Nb$_4$Si$_4$Bi$_3$Sb (I4mm, no. 107) / r2SCAN / unit cell volume (Z = 2) 461.8 Å³ / volume per atom 19.24 Å³
WMo3 (P2/m) / EAM (force field) / unit cell volume (4 atoms) 63.00 Å³ / volume per atom 15.75 Å³